compound  space group  case  functional  result
KSb4F13  I4/m  electrons  r2SCAN + SOC  thermoelectric power at 300 K and a carrier density of 1e+18 cm⁻³ -627 μV/K; thermoelectric power at 300 K and a carrier density of 1e+19 cm⁻³ -430 μV/K; thermoelectric power at 300 K and a carrier density of 1e+20 cm⁻³ -239 μV/K; thermoelectric power at 300 K and a carrier density of 1e+21 cm⁻³ -80 μV/K
ordered Mg0.4Cd0.4Zn0.2Se  I-4m2, No. 119  -  r2SCAN  wavenumber of the lowest-lying optical phonon at the Brillouin zone centre (negative if imaginary) 37.44 cm^-1; lattice thermal conductivity (κxx + κyy + κzz)/3 at 300 K 5.457 W m-1 K-1; lattice thermal conductivity perpendicular to the c axis at 300 K 6.325 W m-1 K-1; mean κ_lat of the monoisotopic crystal at T = 300 K 5.632 W m-1 K-1